Crystal	Symmetry	Method	Remark	Total magnetic moment per formula unit [μB]
La4Mn3O12	R-3	PBE+U	other calculations of this phase find no net moment	9.01
Ru$_5$Co$_3$	Im$\bar{3}$m	HSE06	doubtful; another spin order may be lower	16.02
Ag$_4$Co$_2$F$_9$	C2/c	r²SCAN+U	-	7.00
K2La2O(BO3)2	P21/c	r2SCAN	-	0.00
Mn2SiO4	Pnma	r2SCAN	-	0.00
RbLiO	P4/nmm	HSE06+D3	-	0.00
CuFCl	F-43m	r2SCAN	another spin order may be lower	1.00
TlPb$_3$Se$_4$	Pm$\bar{3}$m	r²SCAN+rVV10	-	0.00
Y$_2$NiSnSe$_6$	Pnma	r²SCAN+rVV10	-	0.00
NiCu$_5$	P$\bar{3}$m1	r2SCAN	-	0.34
Ti$_4$TaBi$_2$	I4/mcm	r2SCAN	-	0.6
V$_2$Sn$_3$Se$_{10}$	C2/m	HSE06+D3(BJ)	another spin order may be lower	2.00
CaGd$_4$ON$_4$	I4/m	r2SCAN	-	28.0
Tl$_3$VF$_8$	Cmcm	r2SCAN	-	0.00
KBeP	P6$_3$/mmc	HSE06	-	0.00
KMgSb	P4/nmm	r²SCAN+rVV10	-	0.00